DFT results

PBE0 run on beta-Ga2O3 [C2/m], C-F pair (C_O–F_O) (remark: the host may rearrange around C_O–F_O(+3)) finished: trap level Et − Ev (3+/+) = 2.45 eV
r²SCAN+rVV10 run on anorpiment (As2S3), electron trapped by its own lattice distortion finished: E_trap = 0.06 eV, energy level below the conduction band minimum = 0.90 eV, lattice deformation energy = 0.84 eV
PET-OMat-S (machine-learned potential) run on CrWTa4 [P4/mmm] finished: lowest ω_opt(Γ) (< 0 if imaginary) = 46.72 cm^-1
r²SCAN run on P [Imma] finished: P-3p N(EF) per eV per P atom = 0.055
r²SCAN run on YZrRe2Os2 [Cmc21], (011) surface finished: surface energy γ = 2.5 J/m2
HSE run on RbKO2 [Imm2] finished: calculated electronic band gap = 3.5 eV
r²SCAN run on TiHf3 [Imm2] finished: average partial charge on hafnium by Bader partitioning = -0.16 e, average partial charge on titanium by Bader partitioning = 0.49 e
r²SCAN run on PtNi7Fe4 [P-1] finished: N(EF) with SOC = 0.73 per eV per atom, cohesive energy per atom with spin-orbit coupling (SOC) = 4.72 eV per atom
PBEsol+DMFT at 600 K with a fixed double counting, paramagnetic run on TiZrAs [I4/mmm] finished: gap in the paramagnetic DMFT spectral function = 0.0 eV, DMFT mass enhancement = 1.21, DMFT Sommerfeld coefficient per mole of formula units = 4.4 mJ/(mol K²), largest DMFT instantaneous on-site magnetic moment (z component) = 1.65 μB, largest long-time local moment (z component, paramagnetic DMFT) = 0.20 μB
r²SCAN+rVV10 run on Ti3GaCN [P-3m1], Sn substituting for Ga, 1 in 8 finished: electronic density of states near the Fermi level (within about 0.4 eV) = 0.391 states/eV per atom
r²SCAN run on IrAlLaO6 [P-31c] finished: highest phonon frequency ω_max = 748 cm^-1, DOS-weighted average phonon frequency ωav = 381 cm^-1, Debye temperature θD from the average phonon frequency = 730 K, maximum phonon gap = 43 cm^-1, zero-point energy = 70.8 meV/atom, specific isochoric heat capacity cv at T = 298 K = 0.365 J/(g K)
PET-OMAD-S (machine-learned potential) run on Cu2CaO4 [Pmna] finished: lowest ω_opt(Γ) (< 0 if imaginary) = 92.92 cm^-1, mean phonon thermal conductivity κph at a temperature of 300 K = 6.924 W/mK, Tr(κL)/3 at room temperature with zero isotopic mass variance = 6.988 W/mK